Within r2SCAN+rVV10 with HSE06 band edges, ZrO2(001) (P42/nmc) deposited on Si(100) (Fd-3m), lattice match 2 is found to have a valence band offset (film relative to the substrate) of -4.18 eV and a conduction band offset (film relative to the substrate) of 0.397 eV. In the lab, the interface of Si with ZrO2 shows a valence band offset of 2.95 eV (in size, XPS) and a conduction band offset of 2 eV (ZrO2's edge is the higher, film, about 1.2 nm SiO2 layer at interface, electron photoinjection).
Within r2SCAN+rVV10 with HSE06 band edges, Pnma SrSnO3(001) on F-43m GaAs(110) is found to have a valence band offset (film relative to the substrate) of -3.58 eV and a conduction band offset (film relative to the substrate) of -1.31 eV.
Within r2SCAN+rVV10 with HSE06 band edges, NaMgAs(001) (P4/nmm) deposited on SrTiN2(001) (P4/nmm) is found to have a valence band offset (film relative to the substrate) of 0.39 eV and a conduction band offset (film relative to the substrate) of 0.23 eV.
Within r2SCAN+rVV10 with HSE06 band edges, InVO4(010) (Cmcm) deposited on WSe2(0001) (P63/mmc) is found to have a valence band offset (film relative to the substrate) of -4.19 eV and a conduction band offset (film relative to the substrate) of -0.956 eV.
Within r2SCAN+rVV10 with HSE06 band edges, P4/nmm LaCuOSe(100) on I-42m Cu2CdSiTe4(110) is found to have a valence band offset (film relative to the substrate) of -0.34 eV and a conduction band offset (film relative to the substrate) of 1.15 eV.
Within r2SCAN+rVV10 with HSE06 band edges, MgSiAs2(001) (I-42d) deposited on SnF4(001) (I4/mmm) is found to have a valence band offset (film relative to the substrate) of 4.86 eV and a conduction band offset (film relative to the substrate) of 1.08 eV.
SrMg2As2(10-11) (P-3m1) deposited on BaO(100) (Fm-3m), lattice match 2 was studied in r2SCAN+rVV10 with HSE06 band edges, where its valence band offset (film relative to the substrate) equals 1.72 eV and its conduction band offset (film relative to the substrate) equals 0.355 eV.
Within r2SCAN+rVV10 with HSE06 band edges, ZnTe(100) (F-43m) deposited on Ba3In2O6(001) (I4/mmm) is found to have a valence band offset (film relative to the substrate) of 1.95 eV and a conduction band offset (film relative to the substrate) of 1.86 eV.
Within r2SCAN+rVV10 with HSE06 band edges, BaO2H2(001) (P21/c) deposited on HfZrO4(101) (P-1) [baddeleyite (-101)] is found to have a valence band offset (film relative to the substrate) of 0.22 eV and a conduction band offset (film relative to the substrate) of 1.33 eV.
PtS2(0001) (P-3m1) deposited on ZnCl2(010) (Pna21) was studied in r2SCAN+rVV10 with HSE06 band edges, where its valence band offset (film relative to the substrate) equals 2.09 eV and its conduction band offset (film relative to the substrate) equals -2.28 eV.
GaP(110) (F-43m) deposited on BiAlO3(11-20) (R3c) was studied in r2SCAN+rVV10 with HSE06 band edges, where its valence band offset (film relative to the substrate) equals 2.21 eV and its conduction band offset (film relative to the substrate) equals 0.745 eV.
KPrS2(10-14) (R-3m) deposited on InP(110) (F-43m) was studied in r2SCAN+rVV10 with HSE06 band edges (remark: 4f levels left out), where its valence band offset (film relative to the substrate) equals -1.11 eV and its conduction band offset (film relative to the substrate) equals 0.58 eV.
Within r2SCAN+rVV10 with HSE06 band edges, P21/m TiS3(001) on R-3c Al2O3(0001), fit 4 is found to have a valence band offset (film relative to the substrate) of 0.999 eV and a conduction band offset (film relative to the substrate) of -6.11 eV.
Within r2SCAN+rVV10 with HSE06 band edges, Pnma SrGd2O4(100) on C2/c Y2SiO5(10-1) (remark: 4f levels left out) is found to have a valence band offset (film relative to the substrate) of 1.59 eV and a conduction band offset (film relative to the substrate) of 0.12 eV.
Within r2SCAN+rVV10 with HSE06 band edges, C2/m SrBi2O4(100) on Pm-3m BaSnO3(100), fit 2 is found to have a valence band offset (film relative to the substrate) of 0.443 eV and a conduction band offset (film relative to the substrate) of 1.39 eV.
TlInS2(0001) (P63/mmc) deposited on Ta3N5(001) (Cmcm) was studied in r2SCAN+rVV10 with HSE06 band edges, where its valence band offset (film relative to the substrate) equals 0.635 eV and its conduction band offset (film relative to the substrate) equals -0.817 eV.